First-principles data

We ran r²SCAN on Ni₆CuB₂ (space group No. 71) and found that its orbital-resolved DOS at EF for Ni 3d (eV⁻¹ per Ni atom) is 0.57, its orbital-resolved DOS at EF for Cu 3d (eV⁻¹ per Cu atom) is 0.18 and its orbital-resolved DOS at EF for B 2p (eV⁻¹ per B atom) is 0.15.
We ran r²SCAN on Ir₄ZnB₃ (space group No. 47) and found that its orbital-resolved DOS at EF for Ir 5d (eV⁻¹ per Ir atom) is 0.38, its orbital-resolved DOS at EF for Zn 3d (eV⁻¹ per Zn atom) is 0.011 and its orbital-resolved DOS at EF for B 2p (eV⁻¹ per B atom) is 0.11.
We ran r²SCAN on Mo9Se11 (space group Cmcm) and found that its orbital-resolved DOS at EF for Mo 4d (eV⁻¹ per Mo atom) is 0.79 and its orbital-resolved DOS at EF for Se 4p (eV⁻¹ per Se atom) is 0.32.
We ran r²SCAN on Y₆PdSi₂ (space group No. 189) and found that its orbital-resolved DOS at EF for Y 4d (eV⁻¹ per Y atom) is 0.78, its orbital-resolved DOS at EF for Pd 4d (eV⁻¹ per Pd atom) is 0.18 and its orbital-resolved DOS at EF for Si 3p (eV⁻¹ per Si atom) is 0.33.
When EuRu(PO₄)₂ (space group No. 12) is calculated with r²SCAN, the orbital-resolved DOS at EF for Eu 5d (eV⁻¹ per Eu atom) is 0.016, the orbital-resolved DOS at EF for Eu 4f (eV⁻¹ per Eu atom) is 4.86, the orbital-resolved DOS at EF for Ru 4d (eV⁻¹ per Ru atom) is 2.16, the orbital-resolved DOS at EF for P 3p (eV⁻¹ per P atom) is 0.015 and the orbital-resolved DOS at EF for O 2p (eV⁻¹ per O atom) is 0.10.
When La₈Bi₃As₃ (space group No. 5) is calculated with r2SCAN+rVV10, the orbital-resolved DOS at EF for La 5d (eV⁻¹ per La atom) is 1.13, the orbital-resolved DOS at EF for La 4f (eV⁻¹ per La atom) is 0.11, the orbital-resolved DOS at EF for Bi 6s (eV⁻¹ per Bi atom) is 0.008, the orbital-resolved DOS at EF for Bi 6p (eV⁻¹ per Bi atom) is 0.12, the orbital-resolved DOS at EF for As 4s (eV⁻¹ per As atom) is 0.006 and the orbital-resolved DOS at EF for As 4p (eV⁻¹ per As atom) is 0.10.
When Ba₃Mg₂Zn₄ (space group No. 12) is calculated with r²SCAN, the orbital-resolved DOS at EF for Ba 5d (eV⁻¹ per Ba atom) is 1.00 and the orbital-resolved DOS at EF for Zn 3d (eV⁻¹ per Zn atom) is 0.005.
When Cu₂AuSi (space group No. 47) is calculated with r²SCAN, the orbital-resolved DOS at EF for Cu 3d (eV⁻¹ per Cu atom) is 0.10, the orbital-resolved DOS at EF for Au 5d (eV⁻¹ per Au atom) is 0.075 and the orbital-resolved DOS at EF for Si 3p (eV⁻¹ per Si atom) is 0.37.
When Ta2NbTe6 (space group C2/m) is calculated with r2SCAN+rVV10, the orbital-resolved DOS at EF for Ta 5d (eV⁻¹ per Ta atom) is 0.51, the orbital-resolved DOS at EF for Nb 4d (eV⁻¹ per Nb atom) is 0.91, the orbital-resolved DOS at EF for Te 5s (eV⁻¹ per Te atom) is 0.010 and the orbital-resolved DOS at EF for Te 5p (eV⁻¹ per Te atom) is 0.19.
We ran r²SCAN on Co₄GaGe₃ (space group No. 146) and found that its orbital-resolved DOS at EF for Co 3d (eV⁻¹ per Co atom) is 0.21, its orbital-resolved DOS at EF for Ga 4s (eV⁻¹ per Ga atom) is 0.031, its orbital-resolved DOS at EF for Ga 4p (eV⁻¹ per Ga atom) is 0.10, its orbital-resolved DOS at EF for Ge 4s (eV⁻¹ per Ge atom) is 0.035 and its orbital-resolved DOS at EF for Ge 4p (eV⁻¹ per Ge atom) is 0.13.
We ran r²SCAN on Mg₃Pd₇P₄ (space group No. 12) and found that its orbital-resolved DOS at EF for Pd 4d (eV⁻¹ per Pd atom) is 0.35 and its orbital-resolved DOS at EF for P 3p (eV⁻¹ per P atom) is 0.60.
When Ca₅Ni₂Sb (space group No. 140) is calculated with r²SCAN, the orbital-resolved DOS at EF for Ca 3d (eV⁻¹ per Ca atom) is 0.31, the orbital-resolved DOS at EF for Ni 3d (eV⁻¹ per Ni atom) is 0.33, the orbital-resolved DOS at EF for Sb 5s (eV⁻¹ per Sb atom) is 0.013 and the orbital-resolved DOS at EF for Sb 5p (eV⁻¹ per Sb atom) is 0.32.